* BaMgBiAs [I4/mmm]: r2SCAN+rVV10 smallest principal value of ħω_p 0.10 eV, flat-surface absorptance averaged over the solar spectrum 52 %, Q_LSP (−ε′/ε″) at 555 nm 0.00, spectral reflectance at 555 nm 20 %, luminous transmittance in daylight (10 nm film) 68 %, polarised reflectance contrast ΔR at 555 nm 17 points
* ScHfN2 [Fd-3m]: r²SCAN smallest principal value of ħω_p 6.56 eV, flat-surface absorptance averaged over the solar spectrum 24 %, Q_LSP (−ε′/ε″) at 633 nm 7.29, spectral reflectance at 633 nm 91 %, polarised reflectance contrast ΔR at 633 nm 0 points, ωp,mid/ωp,max (principal values) 1
* CaCu2Al2 [I4/mmm], wavelength: 555, thickness: 10: GGA-PBEsol smallest principal value of ħω_p 5.76 eV, ωp,mid/ωp,max (principal values) 1, spectral reflectance at 555 nm 70 %, Q_LSP (−ε′/ε″) at 555 nm 1.03, lightness L* 86, colour coordinate a* -1
* Li3Au3GeSb2 [Imm2]: r²SCAN smallest principal value of ħω_p 5.27 eV, flat-surface absorptance averaged over the solar spectrum 27 %, Q_LSP (−ε′/ε″) at 633 nm 2.36, spectral reflectance at 633 nm 81 %, luminous transmittance in daylight (10 nm film) 63 %, polarised reflectance contrast ΔR at 633 nm 2 points